r²SCAN run on BBe2Rh (Pnma) finished: volume of the unit cell = 139.7 Å³, number of atoms in the cell = 16
rev-vdW-DF2 run on P2S (P21/m) finished: volume of the unit cell = 118.6 Å³, number of atoms in the cell = 6, volume per atom = 19.76 Å³